Calculated properties

formula & space group & method & remark & result & measured \\
\hline
orthorhombic IrO$_{4}$Ti & No. 65 & r2SCAN meta-GGA & - & ρ 7.94 g/cm³; signed distance to the hull of all other phases (positive above) 72 meV/atom; cohesive energy of the solid 5.93 eV atom⁻¹; D(E$_{F}$) 0.38 per eV per atom & - \\
Ca15Sc(BO3)(SeO3)15 & P1 & r2SCANh & - & ρ 3.92 g/cm³; signed distance to the hull of all other phases (positive above) 16 meV/atom & - \\
tetragonal CaPt$_{6}$Ti & No. 123 & r2SCAN meta-GGA & - & ρ 16.40 g/cm³; average nearest-neighbor distance ⟨d$_{NN}$⟩ 2.757 Å; cell length a 3.995 Å; c 7.983 Å; average distance from the Ca site to its 12 nearest neighbors 2.886 Å & - \\
BaCdZnP2 & P3m1 & r2SCAN meta-GGA & - & ρ 5.20 g/cm³; signed distance to the hull of all other phases (positive above) 57 meV/atom; cohesive energy of the solid 3.01 eV atom⁻¹ & - \\
Li2Se2 & R-3m & r2SCAN+D4 & - & ρ 3.13 g/cm³ & - \\
tetragonal Be$_{4}$LiN$_{8}$V$_{3}$ & No. 81 & r2SCAN meta-GGA & - & ρ 3.50 g/cm³; signed distance to the hull of all other phases (positive above) 88 meV/atom; cohesive energy of the solid 5.33 eV atom⁻¹ & - \\
orthorhombic Cd$_{4}$Cu$_{4}$Fe$_{3}$MnO$_{20}$Sn$_{4}$ & No. 25 & r2SCAN+U & - & ρ 6.21 g/cm³; signed distance to the hull of all other phases (positive above) 32 meV/atom & - \\
a-As$_{20}$Ge$_{42}$S$_{38}$ & - & r2SCAN+rVV10 & a learned potential made the glass & mass density 3.974 g/cm³; E 37.565 GPa; mean coordination number (MCN) 3.017; average distance between bonded atoms 2.376 Å; formation energy E$_{f}$ -0.101 eV atom⁻¹ & - \\
tetragonal GaInMg$_{3}$Sb$_{8}$Sn$_{3}$ & No. 81 & r2SCAN meta-GGA & - & ρ 4.84 g/cm³; signed distance to the hull of all other phases (positive above) 18 meV/atom; cohesive energy of the solid 2.74 eV atom⁻¹ & - \\
tetragonal Ba$_{2}$GePt$_{4}$Zn$_{3}$ & No. 115 & r2SCAN meta-GGA & elastically unstable & ρ 10.6 g/cm³ & - \\
B2 AuZn & - & r2SCAN meta-GGA & - & ρ 13.96 g/cm³; signed distance to the hull of all other phases (positive above) 10 meV/atom; cohesive energy of the solid 2.67 eV atom⁻¹; D(E$_{F}$) 0.23 per eV per atom & - \\
a-Ge$_{15}$S$_{70}$Te$_{15}$ & - & r2SCAN+rVV10 & a learned potential made the glass & mass density 3.07 g/cm³ & - \\
orthorhombic NiSi (nickel monosilicide) & No. 63 & r2SCAN meta-GGA & - & ρ 5.92 g/cm³; signed distance to the hull of all other phases (positive above) 184 meV/atom; cohesive energy of the solid 4.95 eV atom⁻¹; D(E$_{F}$) 0.35 per eV per atom & NiSi (Pnma): density = 5.99 g/cm³ \\
SbS2F6 & P21/c & r2SCAN+rVV10 & - & ρ 3.56 g/cm³; signed distance to the hull of all other phases (positive above) 10 meV/atom; cohesive energy of the solid 3.46 eV atom⁻¹ & - \\
orthorhombic CdO$_{7}$SbSnY & No. 74 & r2SCAN meta-GGA & - & ρ 6.62 g/cm³; signed distance to the hull of all other phases (positive above) -19 meV/atom; cohesive energy of the solid 5.02 eV atom⁻¹ & - \\
amorphous Cu$_{43}$Zr$_{57}$ alloy & - & r2SCAN meta-GGA & a learned potential made the glass & mass density 7.221 g/cm³; mean coordination number (MCN) 12.1; average distance between bonded atoms 2.954 Å; formation energy E$_{f}$ -0.0295 eV atom⁻¹ & - \\
orthorhombic Cd$_{2}$MgTe$_{3}$ & No. 36 & r2SCAN+rVV10 & - & ρ 5.11 g/cm³; signed distance to the hull of all other phases (positive above) 4 meV/atom; cohesive energy of the solid 2.68 eV atom⁻¹ & - \\
ZrNiIn & Pmma & r2SCAN meta-GGA & - & ρ 8.22 g/cm³; signed distance to the hull of all other phases (positive above) -11 meV/atom; cohesive energy of the solid 4.73 eV atom⁻¹; D(E$_{F}$) 0.37 per eV per atom & - \\
a-Sn$_{0.56}$Zr$_{0.28}$In$_{0.16}$O$_{1.92}$ & - & r2SCAN+rVV10 & a learned potential made the glass & mass density 6.241 g/cm³; E 121 GPa; mean number of nearest neighbours around a cation 6.02; average distance between bonded atoms 2.101 Å; formation energy E$_{f}$ -2.28 eV atom⁻¹ & - \\
Ta7NbPb & Imm2 & r2SCAN meta-GGA & - & ρ 15.45 g/cm³; average nearest-neighbor distance ⟨d$_{NN}$⟩ 2.837 Å; Nb–neighbour distance averaged over the 14 closest atoms 3.076 Å; Ta–neighbour distance averaged over the 14 closest atoms 3.088 Å & - \\
InSc3N4 & Imm2 & r2SCAN meta-GGA & - & ρ 4.597 g/cm³; average nearest-neighbor distance ⟨d$_{NN}$⟩ 2.149 Å; cell length a 3.729 Å; b 9.151 Å; c 6.472 Å; average distance from the In site to its 3 nearest neighbors 2.177 Å & - \\
triclinic HN$_{5}$Sc$_{2}$TiW & No. 1 & r2SCAN meta-GGA & - & ρ 6.37 g/cm³; cohesive energy of the solid 6.05 eV atom⁻¹; D(E$_{F}$) 0.22 per eV per atom & - \\
trigonal CdTe$_{6}$Zn$_{5}$ & No. 156 & r2SCAN meta-GGA & - & ρ 5.631 g/cm³; average nearest-neighbor distance ⟨d$_{NN}$⟩ 2.658 Å; cell length a 4.369 Å; c 21.50 Å; average distance from the Zn site to its 4 nearest neighbors 2.660 Å & - \\
γ-tritin tetranitride & - & r2SCAN meta-GGA & - & ρ 7.42 g/cm³; cohesive energy of the solid 4.05 eV atom⁻¹ & density = 7.42 g/cm³ (γ, spinel) \\